| Formula | Symmetry | Method | Remark | Result |
|---|---|---|---|---|
| Al2In | P-3m1 | MACE-MPA-0 (machine-learned potential) | doubtful: it relaxed to a cell whose proportions differ from the given one's by over 8% | volume of the unit cell (3 atoms) 60.46 Å³; volume per atom 20.15 Å³ |
| CuSc6Se2 | P-62m | r²SCAN | - | cell volume 178.6 Å³; number of formula units Z 1 |
| InRh2Sc | P6_3/mmc | r²SCAN | - | volume of the conventional unit cell (8 atoms) 142.7 Å³; volume per atom 17.84 Å³ |
| LiTi3O4 | Cmmm | GGA-PBE | - | cell volume V (16 atoms) 148.2 Å³ |
| AlNi2Si3 | Pn-3m | r²SCAN | - | unit cell volume 158.9 Å³; number of formula units Z 2; volume per atom 13.24 Å³ |
| Mn6ZrSi6 | P6/mmm | r²SCAN | - | unit cell volume 168.7 Å³; number of formula units Z 1; volume per atom 12.98 Å³ |
| MgTiB4 | P6/mmm | PET-MAD-S 1.6 (machine-learned potential) | - | unit cell volume 53.50 Å³; number of formula units Z 1 |
| PdPtAgAl | P4mm | r²SCAN | - | cell volume V 60.52 Å³; number of formula units Z 1 |